* LiEuCl3 (space group R3c): r2SCAN+rVV10 largest site-resolved magnetic moment 6.87 μB, magnetic polarization J 0.70 T, E(lowest non-FM order) − E(FM) 1 meV per magnetic atom
* Tc3Al (space group P4/mmm): r²SCAN calculated density 9.48 g cm⁻³, energy relative to competing phases 129 meV/atom, cohesive energy (E_coh) 5.81 eV per atom, DOS(EF) 0.71 per eV per atom
* Y3ScO6 (space group #206): r²SCAN average volume per atom 14 A^3/atom
* ordered MgTe0.75Se0.25 (space group #8): vdW-DF-C09 hole effective mass (harmonic mean over directions) 0.516 m_e
* W2Cr2P3N (space group P3m1): PET-OMat-S (machine-learned potential) single-crystal elastic constant C44 129.8 GPa, frequency of the highest optical mode at Γ in the computed cell 464.2 cm-1, energy relative to the composition-weighted average of WCrN2 and WCrP2 in their P3m1 forms 133.5 meV/atom, νH 0.255, polycrystalline longitudinal sound velocity 5.819 km s⁻¹, transverse elastic wave velocity in the polycrystal 3.337 km s⁻¹
* strontium disulfide (SrS2) (space group #140): r²SCAN calculated density 3.49 g cm⁻³, energy relative to competing phases 22 meV/atom, cohesive energy (E_coh) 4.19 eV per atom
* Nb3MoN4 (space group #187): r²SCAN average volume per atom 10 A^3/atom
* phase III disodium sulfate: HSE06 theoretical energy band gap 7.0 eV